Computed values

Crystal  Symmetry  Method  Remark  Result
ZnGeN2  P3m1  CHGNet 0.3.0 (machine-learned potential)  -  volume of the conventional unit cell 48.05 Å³; number of atoms in the cell 4
Bi1 O2 Se2 V1  No. 187  PBE+D3(BJ)  -  volume of the conventional unit cell (Z = 1) 99.05 Å³
Ba2SrTi3O9  Pmm2  rigid-ion Morse (force field)  doubtful  volume of the conventional unit cell 188.6 Å³; number of atoms in the cell 15
Co1 Sc1 Te1  No. 216  r²SCAN  -  volume of the conventional unit cell (12 atoms) 217.6 Å³
Al1 B2 In1 N4  No. 115  MACE-MPA-0 (machine-learned potential)  -  volume of the conventional unit cell 73.20 Å³; number of atoms in the cell 8
Cr1 F2 Mn1 O1  No. 2  r2SCAN+U  -  volume of the conventional unit cell 126.9 Å³; number of atoms in the cell 10; volume per atom 12.69 Å³
Pt6SiSb  P4/mmm  r²SCAN  -  volume of the conventional unit cell (8 atoms) 125.6 Å³
C1 Ge3 Si3 Sn1  No. 156  GFN1-xTB (tight binding)  -  volume of the conventional unit cell 166.1 Å³; number of atoms in the cell 8
C6 Mo2 Si3 Zr1  No. 156  PBEsol  -  volume of the conventional unit cell (12 atoms) 143.2 Å³
Nb4 Ni1 Si1  No. 124  BLYP  -  volume of the conventional unit cell 202.4 Å³; number of atoms in the cell 12
Ba2AuAs  Fm-3m  r²SCAN  -  volume of the conventional unit cell (16 atoms) 508.7 Å³
TiNbCu4Al2  P4/mmm  PBE  -  volume of the conventional unit cell (8 atoms) 112.1 Å³
Ba2 H6 Ru1  No. 225  optB88-vdW  -  volume of the conventional unit cell (36 atoms) 519.3 Å³; volume per atom 14.42 Å³
Au1 In1 Te2  No. 160  PBE  -  volume of the conventional unit cell (hexagonal axes, Z = 3) 417.3 Å³
Co1 Ir1 O6 Pb1  No. 149  r²SCAN  -  volume of the conventional unit cell (Z = 1) 108.3 Å³
FeSbO4 (iron(III) antimonate)  No. 113  HSE06  -  volume of the conventional unit cell (Z = 2) 131.9 Å³